DFT results

Task: estimate the PBEsol result for ScTi₂N₃ in P-3m1.
Answer: cell volume 58.87 Å³ and number of formula units Z 1

Task: estimate the HSE06 result for AuInTe₄ in C2/m.
Answer: cell volume (Z = 2) 371.3 Å³

Q: What does PBEsol give for Pb7Sn2 in P-31m?
A: The cell volume (Z = 1) is 261.7 Å³.

Q: What does SevenNet-0 (machine-learned potential) give for TiTa₂W₆ in P-31m?
A: The cell volume is 149.6 Å³, the number of formula units Z is 1 and the volume per atom is 16.62 Å³.

Q: What does LDA give for LiAlNCl in R3m?
A: The cell volume (hexagonal axes) is 140.7 Å³, the number of atoms in the cell is 12 and the volume per atom is 11.73 Å³.

Q: What does r2SCAN give for Fe₇Co in R-3m?
A: The cell volume (hexagonal axes) is 277.9 Å³ and the number of atoms in the cell is 24.

Q: What does r2SCAN+rVV10 give for InGaGeF6 in P3m1?
A: The cell volume is 146.9 Å³ and the number of formula units Z is 1.

Task: estimate the GFN1-xTB (tight binding) result for AlB₅N₆ in P-62m.
Answer: cell volume 122.8 Å³ and number of formula units Z 1